First-principles data

compound & space group & system & theory & surface relaxation Δz of the outer Ga atoms (relative to the slab center, outward positive) [Å] \\
\hline
PtGaO2 (10-11) surface & R-3m, rhombohedral & terminated by a half-occupied layer of Ga over O & r2SCAN & -0.08 \\